Simulation summary

V5Ru4Co in P4/mmm, no. 123
functional: PBEsol+DMFT
electronic specific-heat coefficient γ: 70.59 mJ/(mol K²)

AgNi2VS4 in P-42m, -1% biaxial strain in the (001) plane
functional: PBEsol+DMFT
electronic specific-heat coefficient γ: 65.256 mJ/(mol K²)

MgZr3Ir2NiZn2 in Amm2
functional: PBEsol+DMFT
electronic specific-heat coefficient γ: 15.408 mJ/(mol K²)

V4NiGa(010) in Cmmm, no. 65, 6.2 Å film
functional: PBEsol+DMFT
electronic specific-heat coefficient γ: 30.126 mJ/(mol K²)

Au6Ni5 in Immm, no. 71
functional: PBEsol+DMFT
electronic specific-heat coefficient γ: 82.97 mJ/(mol K²)

Ti2WGe2 in P4/mbm, no. 127
functional: PBEsol+DMFT
electronic specific-heat coefficient γ: 4.350 mJ/(mol K²)

WMoSiN in Pmm2, no. 25
functional: PBEsol+DMFT
electronic specific-heat coefficient γ: 4.308 mJ/(mol K²)

Ni2PdIn2 in P3m1, on the lattice of Ni2CuIn2
functional: PBEsol+DMFT
electronic specific-heat coefficient γ: 7.530 mJ/(mol K²)

Ta4Nb3 in P6/mmm, no. 191, -3.6% biaxial strain in the (0001) plane
functional: PBEsol+DMFT
electronic specific-heat coefficient γ: 11.424 mJ/(mol K²)

CoTeI in Pmmn, no. 59, two-dimensional crystal, 2 layers
functional: PBEsol+DMFT
electronic specific-heat coefficient γ: 3.414 mJ/(mol K²)

Ti2Sn, (10-10) slab, about 8 Å thick
functional: PBEsol+DMFT
electronic specific-heat coefficient γ: 7.983 mJ/(mol K²)

Co3Ga2SnGe in C2/c, no. 15
functional: PBEsol+DMFT
electronic specific-heat coefficient γ: 20.902 mJ/(mol K²)

Sc2Mn2CoAl in C2/m
functional: PBEsol+DMFT
electronic specific-heat coefficient γ: 47.532 mJ/(mol K²)

Zr2PdAuGa4 in Amm2, no. 38
functional: PBEsol+DMFT
electronic specific-heat coefficient γ: 9.360 mJ/(mol K²)

WCoRh7 in Fmm2
functional: PBEsol+DMFT
electronic specific-heat coefficient γ: 32.760 mJ/(mol K²)

Ti6Mo2AlCo3 in Cmmm, no. 65
functional: PBEsol+DMFT
electronic specific-heat coefficient γ: 26.94 mJ/(mol K²)

WTiSi2C4 in P3m1, no. 156, P3m1 order with 10% unlike pairs
functional: PBEsol+DMFT
electronic specific-heat coefficient γ: 5.656 mJ/(mol K²)

Sc3Ag3VSe8 in R-3m, no. 166
functional: PBEsol+DMFT
electronic specific-heat coefficient γ: 77.67 mJ/(mol K²)

Zr2Fe3Co in P63/mmc
functional: PBEsol+DMFT
electronic specific-heat coefficient γ: 45.246 mJ/(mol K²)

Y3RuSn3Ge2 in P-62m, no. 189
functional: PBEsol+DMFT
electronic specific-heat coefficient γ: 11.484 mJ/(mol K²)

Os4FeGa5 in P4/mmm, no. 123
functional: PBEsol+DMFT
electronic specific-heat coefficient γ: 35.64 mJ/(mol K²)

Co2ZnGe(110) in P4/mmm, no. 123, 4.0 Å film
functional: PBEsol+DMFT
electronic specific-heat coefficient γ: 57.40 mJ/(mol K²)

TbRu2B2 in I4/mmm
functional: PBEsol+DMFT
electronic specific-heat coefficient γ: 8.270 mJ/(mol K²)

Fe2ZnSi in P4/mmm, +4.5% uniaxial strain along [001], other dimensions held
functional: PBEsol+DMFT
electronic specific-heat coefficient γ: 30.792 mJ/(mol K²)